First-principles data

Task: estimate the r2SCAN result for Re2NiIr (Cmcm).
Answer: density 19.24 g cm⁻³, energy of cohesion 6.85 eV atom⁻¹ and total DOS at the Fermi energy 0.73 per eV per atom

Q: What does r²SCAN+rVV10 give for CaHg2F6 (Immm)?
A: The density is 7.42 g cm⁻³ and the energy of cohesion is 3.51 eV atom⁻¹.

Task: estimate the PBE result for Ta2W8Al5 (Cmmm) (spin polarisation off).
Answer: density 13.84 g cm⁻³, energy of cohesion 6.79 eV atom⁻¹ and total DOS at the Fermi energy 0.69 per eV per atom

Task: estimate the r2SCAN result for Cs2CuAlF6 (Fm-3m).
Answer: density 5.07 g cm⁻³, energy above the convex hull of competing phases 125 meV atom⁻¹ and energy of cohesion 4.38 eV atom⁻¹

Task: estimate the r2SCAN result for Pt3SbSe5 (R3).
Answer: density 9.43 g cm⁻³, energy above the convex hull of competing phases 52 meV atom⁻¹, energy of cohesion 4.00 eV atom⁻¹ and total DOS at the Fermi energy 0.28 per eV per atom

Task: estimate the r2SCAN result for chromium monosilicide (P213) (spin polarisation off).
Answer: density 5.62 g cm⁻³, energy of cohesion 4.20 eV atom⁻¹ and total DOS at the Fermi energy 0.96 per eV per atom
As measured, CrSi (B20, P213) has a density of 5.38 g/cm³.

Task: estimate the r2SCAN result for LiSn2As2 (R-3m).
Answer: density 5.51 g cm⁻³, energy above the convex hull of competing phases 7 meV atom⁻¹, energy of cohesion 3.06 eV atom⁻¹ and total DOS at the Fermi energy 0.32 per eV per atom

Q: What does r²SCAN+rVV10 give for Tl3VSe4 (I-43m)?
A: The density is 7.05 g cm⁻³, the energy above the convex hull of competing phases is -48 meV atom⁻¹ and the energy of cohesion is 3.48 eV atom⁻¹.

Q: What does r2SCAN give for Mn4ON2 (P42/nmc)?
A: The density is 5.13 g cm⁻³, the energy above the convex hull of competing phases is 149 meV atom⁻¹ and the energy of cohesion is 4.43 eV atom⁻¹.

Q: What does r2SCAN give for Hf5Zr4C (P63/mmc)?
A: The density is 10.00 g cm⁻³, the energy of cohesion is 6.38 eV atom⁻¹ and the total DOS at the Fermi energy is 1.11 per eV per atom.

Task: estimate the r2SCAN result for RhCu4Zn2 (R-3m).
Answer: density 9.40 g cm⁻³, energy above the convex hull of competing phases 31 meV atom⁻¹, energy of cohesion 3.57 eV atom⁻¹ and total DOS at the Fermi energy 0.28 per eV per atom

Q: What does PBEsol give for Al (Fm-3m) (-0.75% biaxial strain in the (001) plane) (remark: doubtful: the k-mesh, or the interpolation on it, may be too coarse)?
A: The density is 2.805 g cm⁻³, the nearest-neighbor distance averaged over all atoms is 2.818 angstrom, the min. Al–1NN distance is 2.818 angstrom, the d_max from Al to its first coordination shell is 2.832 angstrom and the strain along the (001) plane normal is 0.239 %.
In the lab, unstrained Al (Fm-3m) shows a density of 2.7 g/cm³ (cast).

Task: estimate the r²SCAN+D4 result for AgHgGaSe3 (C2221).
Answer: density 6.67 g cm⁻³

Task: estimate the r²SCAN+rVV10 result for ZrMn6Sn6 (P6/mmm).
Answer: density 7.82 g cm⁻³, energy above the convex hull of competing phases 1 meV atom⁻¹, energy of cohesion 3.84 eV atom⁻¹ and total DOS at the Fermi energy 0.78 per eV per atom

Task: estimate the r²SCAN+U result for Cr2Nb4O13 (Cm).
Answer: density 4.56 g cm⁻³ and energy above the convex hull of competing phases 90 meV atom⁻¹

Task: estimate the r²SCAN+rVV10 result for Cs3AuPbGe3 (Pmm2).
Answer: density 5.69 g cm⁻³, energy above the convex hull of competing phases 22 meV atom⁻¹ and energy of cohesion 3.01 eV atom⁻¹

Q: What does rev-vdW-DF2 give for TaI2OF5 (Cm)?
A: The density is 4.57 g cm⁻³ and the energy above the convex hull of competing phases is 113 meV atom⁻¹.

Q: What does PBE give for TlFeS2 (C2/m)?
A: The density is 5.42 g cm⁻³, the energy above the convex hull of competing phases is 3 meV atom⁻¹ and the energy of cohesion is 3.72 eV atom⁻¹.
Experiment gives TlFeS2 (raguinite) a density of 6.29 g/cm³ (calculated from measured cell).

Task: estimate the r²SCAN+rVV10 result for lead bromide iodide (Pnma).
Answer: density 6.81 g cm⁻³ and energy of cohesion 2.91 eV atom⁻¹

Q: What does r2SCAN give for Ta5AlC4 (R-3m)?
A: The density is 12.97 g cm⁻³, the energy above the convex hull of competing phases is 60 meV atom⁻¹, the energy of cohesion is 7.99 eV atom⁻¹ and the total DOS at the Fermi energy is 0.48 per eV per atom.

Q: What does r2SCAN give for Ag3Sb (Pmma)?
A: The density is 9.40 g cm⁻³, the energy of cohesion is 2.71 eV atom⁻¹ and the total DOS at the Fermi energy is 0.309 per eV per atom.
Measurements on Ag3Sb (dyscrasite) find a density of 9.74 g/cm³ (given as specific gravity).

Q: What does r²SCAN+rVV10 give for KTcAs (P4/nmm)?
A: The density is 5.04 g cm⁻³, the energy above the convex hull of competing phases is 89 meV atom⁻¹, the energy of cohesion is 3.85 eV atom⁻¹ and the total DOS at the Fermi energy is 0.32 per eV per atom.

Task: estimate the r2SCAN result for La2Al3SiH2 (Imm2).
Answer: density 4.48 g cm⁻³, energy above the convex hull of competing phases 45 meV atom⁻¹, energy of cohesion 4.04 eV atom⁻¹ and total DOS at the Fermi energy 0.37 per eV per atom

Q: What does r2SCAN give for RbHg2F6 (P4/mmm)?
A: The density is 5.84 g cm⁻³, the energy above the convex hull of competing phases is 28 meV atom⁻¹, the energy of cohesion is 2.56 eV atom⁻¹ and the total DOS at the Fermi energy is 0.26 per eV per atom.